* BaB2S4 (Cc): r²SCAN + spin-orbit coupling valence-band spin-splitting energy 1 meV, spin splitting ΔCB 4 meV
* K2TlNpO6 (Fm-3m): r²SCAN + spin-orbit coupling valence-band spin-splitting energy 0.00 meV, VB spin-splitting coefficient α 0.00 eV Å, spin splitting ΔCB 0.00 meV, conduction-band spin-splitting coefficient α 0.00 eV Å
* C30H28B2N2O4 (P-1): r²SCAN + spin-orbit coupling valence-band spin-splitting energy 0.00 meV, VB spin-splitting coefficient α 0.00 eV Å, spin splitting ΔCB 0.00 meV, conduction-band spin-splitting coefficient α 0.00 eV Å
* C11H19NO5 (P21): r²SCAN + spin-orbit coupling valence-band spin-splitting energy 0.00 meV, spin splitting ΔCB 0.00 meV
* C11H9ClN2O4 (P-1): r²SCAN + spin-orbit coupling valence-band spin-splitting energy 0.00 meV, VB spin-splitting coefficient α 0.00 eV Å, spin splitting ΔCB 0.00 meV, conduction-band spin-splitting coefficient α 0.00 eV Å